First-principles data

SrAl6 (P4/mmm) / PET-OMat-S (machine-learned potential) / cell volume 154.9 Å³ / number of formula units Z 1
westerveldite (FeAs) / PBE / cell volume 108.1 Å³ / number of atoms in the cell 8
triclinic C$_{10}$H$_{32}$CuN$_{2}$O$_{14}$P$_{4}$ (P-1) / r2SCAN+rVV10 / cell volume (Z = 1) 531.7 Å³
tetragonal AuHf (P4/nmm) / r2SCAN / cell volume 77.12 Å³ / number of formula units Z 2
orthorhombic Al$_{5}$PAs$_{3}$Sb (Imm2) / GFN1-xTB (tight binding) / cell volume 444.4 Å³ / number of atoms in the cell 20 / volume per atom 22.22 Å³
triclinic Na$_{2}$B$_{2}$F$_{4}$H$_{4}$ (P1) / r2SCAN / cell volume 125.5 Å³ / number of atoms in the cell 12
monoclinic NaNCO (Cm) / MACE-MPA-0 (machine-learned potential) / cell volume 120.4 Å³ / number of formula units Z 2
rhombohedral B$_{5}$PAs$_{3}$Sb (R3m) / r2SCAN / cell volume (hexagonal axes, Z = 3) 424.4 Å³
pyrite-type GeN$_{2}$ / r2SCAN / cell volume 102.4 Å³ / number of formula units Z 4
hexagonal Pd$_{2}$Si$_{3}$ (P6$_{3}$/mmc) / OFR2 / cell volume 156.4 Å³ / number of formula units Z 2
hexagonal ZnCu$_{3}$Sc$_{2}$ (P6$_{3}$/mmc) / r2SCAN / cell volume (Z = 2) 181.6 Å³
Ag2ZnAlTe4 (Aem2) / PET-OMat-S (machine-learned potential) / cell volume (32 atoms) 994.5 Å³
CaLa2CrO6 (R-3) / revPBE / cell volume (hexagonal axes) 411.8 Å³ / number of atoms in the cell 30
trigonal VWGdO$_{6}$ (P-31c) / PBE+U / cell volume (Z = 2) 236.7 Å³ / volume per atom 13.15 Å³
Pb15RhS32 (I4) / HSE06 / cell volume 2285 Å³ / number of atoms in the cell 96 / volume per atom 23.80 Å³
rhombohedral LuLaO$_{3}$ (R-3c) / MACE-MPA-0 (machine-learned potential) / cell volume (hexagonal axes, 30 atoms) 442.6 Å³
trigonal Sn$_{2}$Ge$_{3}$Si$_{7}$ (P3m1) / rSCAN / cell volume 276.1 Å³ / number of atoms in the cell 12
MgCuZn3 (R3m) / r2SCAN / cell volume (hexagonal axes) 1316 Å³ / number of formula units Z 18
monoclinic MoW$_{3}$Se$_{3}$Te$_{5}$ (Pm) / PBE+D3(BJ) / cell volume 277.0 Å³ / number of formula units Z 1 / volume per atom 23.08 Å³
hexagonal Zr$_{2}$GeTe (P6$_{3}$/mmc) / r2SCAN+rVV10 / cell volume (8 atoms) 179.6 Å³ / volume per atom 22.45 Å³
orthorhombic NbTiSi$_{4}$ (Amm2) / PET-OMat-S (machine-learned potential) / cell volume (12 atoms) 176.7 Å³
tetragonal NbMo$_{2}$Si$_{2}$ (P4/mbm) / r2SCAN / cell volume (Z = 2) 147.8 Å³
γ-AlLiO$_{2}$ / HSE06 / cell volume 166.6 Å³ / number of atoms in the cell 16
orthorhombic CdKAsO$_{4}$ (Pnma) / r2SCAN / cell volume 404.6 Å³ / number of atoms in the cell 28